Calculated properties

Formula	Space group	Method	Remark	Result
cobalt rhodium arsenide (CoRhAs)	P-62m, no. 189	r2SCAN	-	unit cell volume (Z = 3) 125.0 Å³
Cr-Au compound Cr<sub>3</sub>Au<sub>7</sub>	C2/m, no. 12	MACE-MPA-0 (machine-learned potential)	not the ground state	conventional cell volume (Z = 2) 350.2 Å³; volume per atom 17.51 Å³